Computed values

Within DFT (PBEsol), Nb2TeS2 (space group Cm) is found to have a unit cell volume (Z = 4) of 406.8 Å³ and a volume per atom of 20.34 Å³.